At the r2SCAN with HSE06's shift level, amorphous Sn20.3In6.7Si4.6Ga3.5O65 (remark: a learned potential made the glass) shows a n (λ = 633 nm) of 1.979. At the r2SCAN with HSE06's shift level, amorphous In14Ga13.3Sn10.6O62.1 (remark: a learned potential made the glass) shows a n (λ = 633 nm) of 2.046. According to r2SCAN with HSE06's shift, amorphous Sn66Ga18In16 oxide (remark: a learned potential made the glass) has a n (λ = 633 nm) of 2.076. According to r2SCAN with HSE06's shift, amorphous SiC0.923 (2.292 g/cc) (remark: a learned potential made the glass; this method failed a lab check: refractive index) has a n (λ = 633 nm) of 2.907. According to r2SCAN with HSE06's shift, amorphous Sn18.2Ga10.5In7.6O63.6 (remark: a learned potential made the glass) has a n (λ = 633 nm) of 2.049. At the r2SCAN with HSE06's shift level, amorphous In14.9Sn14.1Zn10.2O60.8 (remark: a learned potential made the glass) shows a n (λ = 633 nm) of 2.113. According to r2SCAN with HSE06's shift, amorphous In82Zn13Sn5 oxide (remark: a learned potential made the glass) has a n (λ = 633 nm) of 2.157. According to r2SCAN with HSE06's shift, amorphous Zn29.4Al16.5O54.1 (remark: a learned potential made the glass) has a n (λ = 633 nm) of 1.817. At the r2SCAN with HSE06's shift level, amorphous SiCN:H (29 at.% Si, 14 at.% C, 27 at.% N and 30 at.% H, 2.212 g/cc) (remark: a learned potential made the glass; this method failed a lab check: refractive index) shows a n (λ = 633 nm) of 2.044. At the r2SCAN with HSE06's shift level, amorphous Zn36.3In6.5Sn3.7O53.5 (remark: a learned potential made the glass) shows a n (λ = 633 nm) of 2.108. At the r2SCAN with HSE06's shift level, amorphous In21.2Hf6.8Al5.7Sn4.2O62.2 (remark: a learned potential made the glass) shows a n (λ = 633 nm) of 2.024. According to r2SCAN with HSE06's shift, amorphous In26.4Zn12.8W2.1O58.7 (remark: a learned potential made the glass) has a n (λ = 633 nm) of 2.139. At the r2SCAN with HSE06's shift level, amorphous SiN0.724 (2.301 g/cc) (remark: a learned potential made the glass; this method failed a lab check: refractive index) shows a n (λ = 633 nm) of 2.821. At the r2SCAN with HSE06's shift level, amorphous In72Ga23Zn5 oxide (remark: a learned potential made the glass) shows a n (λ = 633 nm) of 2.086. At the r2SCAN with HSE06's shift level, amorphous In56Ga44 oxide (remark: a learned potential made the glass) shows a n (λ = 633 nm) of 2.048.